Simulation summary

We ran DFT (LDA) on Ni substituting for Co in Co3Si (space group P63/mmc) (1 in 18) and found that its DOS near E_F (about ±0.4 eV) is 1.390 states/eV per atom.
We ran DFT-r2SCAN on Na2CeP2 (space group No. 164) and found that its ΔE_f is -0.96 eV atom⁻¹.
When TiFePd2 (space group I4/mmm) is calculated with PET-OMat-S (machine-learned potential), the ΔE_f is -0.40 eV atom⁻¹.
When La2PdZnSb2O2 (space group No. 115) is calculated with MS-PBEl, the DOS near E_F (about ±0.2 eV) is 0.253 states/eV per atom.